First-principles data

orthorhombic BeCdS2 [Pmc2_1, #26] / r²SCAN / index of refraction for a-polarized light: 2.254 / n (E ∥ b): 2.338 / refractive index nc (E ∥ c): 2.323
trigonal TiZnN2 [P3m1, #156] / r²SCAN / refractive index for light polarized perpendicular to the c axis: 3.432 / refractive index nc (E ∥ c): 2.940
orthorhombic WMg3N4 [Pmn2_1, #31] / r²SCAN / index of refraction for a-polarized light: 2.137 / n (E ∥ b): 2.098 / refractive index nc (E ∥ c): 2.175
ZnMoTeO6 [P21212] / r²SCAN / index of refraction for a-polarized light: 2.206 / n (E ∥ b): 2.256 / refractive index nc (E ∥ c): 1.972
tetragonal Zn2SiO4 [I-42m, #121] / r²SCAN / refractive index for light polarized perpendicular to the c axis: 1.745 / refractive index nc (E ∥ c): 1.734 [observed: Zn2SiO4 (willemite, R-3): refractive index = 1.696 (at 589 nm, in the basal plane), refractive index = 1.719 (single crystal, at 589 nm, along c, approximate)]
ordered inverse spinel Ga2MgO4 [P4_122, #91] / r²SCAN / refractive index for light polarized perpendicular to the c axis: 1.887 / refractive index nc (E ∥ c): 1.887 [observed: Ga2MgO4 (spinel, Fd-3m): refractive index = 2 (single crystal, at 300 nm, ellipsometry)]
Se2F [P1] / r²SCAN / refractive index for light polarized at θ = 69° from z and φ = −94° from x: 1.988 / refractive index for light polarized at θ = 77° from z and φ = 1° from x: 2.478 / refractive index for light polarized at θ = 26° from z and φ = 121° from x: 3.409
tetragonal AlYCaO4 [I4mm, #107] / r²SCAN / refractive index for light polarized perpendicular to the c axis: 1.943 / refractive index nc (E ∥ c): 1.974 [observed: AlYCaO4 (I4/mmm): refractive index = 1.9077 (at 589 nm, middle principal value), refractive index = 1.929 (at 589 nm, greatest principal value)]
orthorhombic ScMgAg2F7 [Imm2, #44] / r²SCAN / index of refraction for a-polarized light: 1.587 / n (E ∥ b): 1.575 / refractive index nc (E ∥ c): 1.570
hexagonal Sr4OI6 [P6_3mc, #186] / r2SCAN and r2SCAN+rVV10 / refractive index for light polarized perpendicular to the c axis: 1.979 / refractive index nc (E ∥ c): 1.980
MgBeSe2 [I-42d] / r²SCAN / refractive index for light polarized perpendicular to the c axis: 2.225 / refractive index nc (E ∥ c): 2.218
orthorhombic AlZnON [Pmc2_1, #26] / r²SCAN / index of refraction for a-polarized light: 2.048 / n (E ∥ b): 2.044 / refractive index nc (E ∥ c): 2.056
orthorhombic NbBiCa2O6 [Cmc2_1, #36] / r²SCAN / index of refraction for a-polarized light: 1.895 / n (E ∥ b): 1.907 / refractive index nc (E ∥ c): 2.041
monoclinic C14H20Cl2N2Na2O7S2 [C2, #5] / r2SCAN and r2SCAN+rVV10 / n (E ∥ b): 1.604 / refractive index for light polarized at θ = 39° from z and φ = 180° from x: 1.641 / refractive index for light polarized at θ = 51° from z and φ = 0° from x: 1.705
rhombohedral SnP2S6 [R3, #146] / r²SCAN / refractive index for light polarized perpendicular to the c axis: 2.642 / refractive index nc (E ∥ c): 2.165
Ca2MoO5 [C2] / r²SCAN / n (E ∥ b): 1.819 / refractive index for light polarized at θ = 36° from z and φ = 0° from x: 1.870 / refractive index for light polarized at θ = 54° from z and φ = 180° from x: 1.957
β-BaP2O6 / r²SCAN / index of refraction for a-polarized light: 1.633 / n (E ∥ b): 1.627 / refractive index nc (E ∥ c): 1.632 [observed: BaP2O6 (amorphous): refractive index = 1.585 (at 589.3 nm, melt-quenched glass, nominal batch composition)]